Simulation summary

Calculations on ScNb4C4H [I4/m] (spin-orbit: if heavy) with r2SCAN with the coupling to phonons yield an electronic heat capacity coefficient calculated with r2SCAN, after any correction for spin-orbit interaction of 17.32 mJ/(mol K²). Calculations on tetragonal CaNiBN [P4/nmm, No. 129] (spin-orbit: if heavy) with r2SCAN with the coupling to phonons yield an electronic heat capacity coefficient calculated with r2SCAN, after any correction for spin-orbit interaction of 1.53 mJ/(mol K²). Calculations on tetragonal Zr3TiN4 [I4/mmm, No. 139] (spin-orbit: if heavy) with r2SCAN with the coupling to phonons yield an electronic heat capacity coefficient calculated with r2SCAN, after any correction for spin-orbit interaction of 14.90 mJ/(mol K²). With Eliashberg theory (on r2SCAN's linear response, with PBEsol's spin-orbit correction), we obtain for ReAl12 [Im-3] an electronic heat capacity coefficient calculated with r2SCAN, after any correction for spin-orbit interaction of 8.23 mJ/(mol K²), a Tc (anisotropic Eliashberg, r2SCAN, any SOC correction included) of 0.0 K, an electron-phonon coupling constant λ of 0.24, an isotropic Eliashberg Tc (r2SCAN, SOC-corrected where applicable) of 0.0 K, a product λ⟨ω²⟩ of EPC constant and mean square phonon frequency in r2SCAN, with any SOC correction of 238 meV² and an electron-phonon-coupling-weighted log-average phonon energy of 27.0 meV.